In4GaAs5 in Imm2, Sn substituting for As (next to 4 In), 10% Sn / GGA-PBE / computed energy gap between occupied and unoccupied states: 0.000 eV
Ge9Si in Cm, neutral Ge vacancy (site 6 of 9), 30-atom cell / mBJ / computed energy gap between occupied and unoccupied states: 0.000 eV
W2MoSi6 in C222, niobium atom occupying a tungsten lattice site, doped with 25% niobium / revTPSS / computed energy gap between occupied and unoccupied states: 0.000 eV
GaSc5N6 in P-3m1, carbon atom occupying a nitrogen lattice site (site 3 of 3), doped with 16.7% carbon / HSE06 / computed energy gap between occupied and unoccupied states: 0.000 eV
ordered Sn0.875Si0.125 in P3m1 / PW91 / computed energy gap between occupied and unoccupied states: 0.000 eV
ordered In0.5Ga0.5As0.875Sb0.125 in Amm2 / PBEsol+D3(BJ) / computed energy gap between occupied and unoccupied states: 0.000 eV
ordered Ge0.875Sn0.125 in P3m1, at a (0001) biaxial strain of +3% / HSE03 (remark: doubtful: the step to a band edge, which was taken from another method's bands, may not hold here) / computed energy gap between occupied and unoccupied states: 0.000 eV
In3GaSb4 in P-43m / GGA-PBE / computed energy gap between occupied and unoccupied states: 0.000 eV
Bi3Sb3Se4Te5 in P1, neutral antisite bismuth on the tellurium sublattice (next to 1 Bi and 2 Sb), simulation box of 30 atoms / PBE+D3(BJ) / computed energy gap between occupied and unoccupied states: 0.000 eV
Ge11Si in P1 / GGA-PBEsol / computed energy gap between occupied and unoccupied states: 0.146 eV
M'-yttrium tantalate in P2/c, hafnium atom occupying a tantalum lattice site, site fraction 1/4 / PBE0 (remark: doubtful: the result may have an error that comes from the set-up or the analysis) / computed energy gap between occupied and unoccupied states: 0.000 eV
HfSnS4 in P-3m1, niobium atom occupying a hafnium lattice site, site fraction 1/4 / vdW-DF-cx / computed energy gap between occupied and unoccupied states: 0.000 eV
CuPt-ordered InP0.5As0.5, tin atom occupying an indium lattice site (next to 3 As and 1 P), site fraction 1/14 / GGA-PBE / computed energy gap between occupied and unoccupied states: 0.000 eV
ordered InP0.6As0.4 in Cm, neutral hydrogen at an interstitial site, simulation box of 30 atoms / GGA-PBEsol / computed energy gap between occupied and unoccupied states: 0.000 eV
ordered TaAs0.75P0.25 in C2, silicon atom occupying an arsenic lattice site (site 2 of 2), site fraction 1/12 / r2SCAN+D3(BJ)-ATM (remark: doubtful) / computed energy gap between occupied and unoccupied states: 0.000 eV
ordered InP0.25As0.75 in Pmm2, at a (001) biaxial strain of +3.6% / GGA-PBE (remark: doubtful: the k-points may have missed a band edge, or a crossing of bands) / computed energy gap between occupied and unoccupied states: 0.050 eV
ordered In0.4Ga0.2Al0.4Sb in Cm, neutral antimony vacancy (next to 1 Al and 3 Ga), simulation box of 30 atoms / GGA-PBE / computed energy gap between occupied and unoccupied states: 0.000 eV
CdHgS2 in P3m1, Se substituting for S (next to 1 Cd and 3 Hg), 1 in 18 / GGA-PBE / computed energy gap between occupied and unoccupied states: 0.145 eV
In2GaAs3 in Imm2, germanium atom occupying an arsenic lattice site (next to 2 Ga and 2 In), site fraction 1/15 / GGA-PBEsol (remark: doubtful: it relaxed to a cell whose proportions differ from the given one's by over 8%) / computed energy gap between occupied and unoccupied states: 0.000 eV
Sb6SeTe8 in P1, neutral tellurium vacancy (site 5 of 8), simulation box of 30 atoms / r²SCAN / computed energy gap between occupied and unoccupied states: 0.105 eV
ordered Mg0.2Hg0.8Te in F222, indium atom occupying a mercury lattice site (site 1 of 2), site fraction 1/12 / GGA-PBE / computed energy gap between occupied and unoccupied states: 0.000 eV
ordered Mg0.25Zn0.75O in P3m1, iron atom occupying a zinc lattice site (site 2 of 3), site fraction 1/12 / HSE06 / computed energy gap between occupied and unoccupied states: 0.000 eV / net spin magnetization integrated over the cell: 4.003 Bohr magnetons / maximum atom-resolved spin moment: 3.590 Bohr magnetons
Au2P3 in C2/m, tellurium atom occupying a phosphorus lattice site (4-fold site), doped with 5.56% tellurium / GGA-PBEsol / computed energy gap between occupied and unoccupied states: 0.000 eV
GeSb2Se2Te2 in R3m, phosphorus atom occupying a tellurium lattice site (next to 3 Sb), site fraction 1/8 / GGA-PBE / computed energy gap between occupied and unoccupied states: 0.000 eV